compound	space group	case	method	remark	result
BAsO3	No. 33	-	hybrid DFT (HSE06)	-	calculated E_gap 6.2 eV
monoclinic lanthanum(III) phosphate	-	-	DFT (r2SCAN)	-	average vibrational frequency of the lanthanum atoms 134 cm⁻¹; average vibrational frequency of the phosphorus atoms 642 cm⁻¹; average vibrational frequency of the oxygen atoms 493 cm⁻¹
HgBeTe2	No. 122	point defect K_Hg	r²SCAN+rVV10, against HSE06's band edges	-	acceptor level above the VBM 0.25 eV; depth of the defect's deepest level from the nearer band edge 0.25 eV
Ni2Ir2Pt	No. 139	(001) facet, non-spin-polarized	DFT (PBEsol)	-	surface energy γ 2.4 J/m²
C10H16N2O3Se4	No. 15	-	rVV10	-	modulus of rigidity (Hill average) 5.39 GPa; Young's modulus (Voigt–Reuss–Hill average) 14.10 GPa; Poisson's ratio (Voigt–Reuss–Hill average) 0.307
BaZnCm2O5	No. 140	-	DFT (r2SCAN)	-	Cm-site μ_spin magnitude (incl. SO coupling) 6.13 μ_B
NiCrO4	Cmcm	-	DFT (r2SCAN)	-	maximum local moment m_max 1.57 μ_B; magnetic polarization J 0.00 T; E(lowest non-FM order) − E(FM) -15 meV per magnetic atom
NaTl-type LiZn	Fd-3m	-	DFT (r2SCAN)	-	PDOS(E_F) of zinc 3d orbitals per eV per atom of Zn 0.005
BaCu2P4	Fddd	(010) surface, 7.5 Å film	r²SCAN+SOC	doubtful	electron work function 3.5 eV
Cu5Al4	No. 139	uniaxial strain ∥ [100]: -3%, transverse dimensions constant	DFT (r2SCAN)	-	electronic density of states near the Fermi level (within about 0.2 eV) 0.274 states/eV per atom; strain energy 8.026 meV/atom; σ (uniaxial, tension positive) -7.083 GPa
Ba3CaRhO6	R-3c	-	PBEsol+U	without LO-TO splitting	maximum zone-center phonon frequency (no LO-TO splitting) 552 cm⁻¹
FeAl6(001) [Cmcm]/LiH(100) [Fm-3m] junction	-	-	r²SCAN+rVV10	-	minimum interfacial distance 1.74 angstrom; interface dipole Δ 1.66 eV
MgPd2Sn	No. 225	-	DFT (r2SCAN)	-	maximum phonon frequency 256 cm⁻¹; average phonon wavenumber 135 cm⁻¹; Debye temperature θ_D from the average phonon frequency 260 K; max. phononic bandgap width 83 cm⁻¹; zero-point vibrational energy (ZPVE) 25.2 meV/atom; c_V(298 K) 0.268 J/g·K
Ba2BiScTi2O9	No. 65	-	DFT (r2SCAN)	has imaginary modes; without LO-TO splitting	maximum zone-center phonon frequency (no LO-TO splitting) 773 cm⁻¹
BiScO4	No. 65	-	DFT (r2SCAN)	-	averaged LO-phonon energy E_LO 69 meV
Pd4Au3In	No. 139	-	DFT (r2SCAN)	-	V_zz at the Pd nucleus -3.42 ×10²¹ V/m²; asymmetry parameter of the electric field gradient at Pd 0.20; magnitude of C_Q(Pd) 54.6 MHz; highest zero-field quadrupole resonance frequency of the Pd nuclei 16.3 MHz; V_zz at the In nucleus -3.47 ×10²¹ V/m²; asymmetry parameter of the electric field gradient at In 0.00
C12H9I2N3Pb	Cc	(20-1) surface, ending in H over H and C2I, from the bulk band edges	hybrid DFT (HSE06)	-	surface IP 5.7 eV
strontium diazide	No. 70	-	a calculation of effective masses (r²SCAN on HSE06's structure, without spin-orbit coupling)	-	energy separation between the highest and second-highest valence bands at the VBM k-point 0.40 eV
Sc6Te3Se2S	C2/m	-	DFT (r2SCAN)	-	shortest Sc–S bond length 2.48 angstrom; shortest Sc–Se bond length 2.76 angstrom; shortest Sc–Te bond length 2.92 angstrom
Tl3As2F9	No. 164	-	DFT (r2SCAN)	-	formation energy from the elements -2.1 eV/atom
Ti2ON	No. 123	-	DFT (r2SCAN)	-	K 243 GPa
BiIn4Te3	R-3m	-	r²SCAN+rVV10	-	atomic volume 30 Å3/atom
Zr2Cu2Al3	Cmcm	-	DFT (r2SCAN)	-	V_zz at the Cu nucleus -1.73 ×10²¹ V/m²; asymmetry parameter of the electric field gradient at Cu 0.89; magnitude of C_Q(Cu) 9.22 MHz; highest zero-field quadrupole resonance frequency of the Cu nuclei 5.18 MHz
Ti2HfC	No. 194	-	DFT (r2SCAN)	-	formation energy from the elements -0.5 eV/atom